Computed values

rock-salt InAs (Fm-3m)
functional: HSE06
unit-cell volume: 181.6 Å³
number of formula units Z: 4
volume per atom: 22.70 Å³

PtSO4 (Cmcm)
functional: PBEsol
unit-cell volume: 274.4 Å³
number of atoms in the cell: 24